compound; space group; system; theory; result
Cs2MnPdCl6 (cesium manganese palladium chloride); P4/mmm; transition: Néel; PBE force theorem; "θCW (magnetic force theorem) -132 K; spin-wave bandwidth (magnetic force theorem) 393 meV; magnon velocity from the magnetic force theorem 30.1 km s⁻¹"
Mn4F15; C2; transition: Curie; PBE force theorem; θCW (magnetic force theorem) 162 K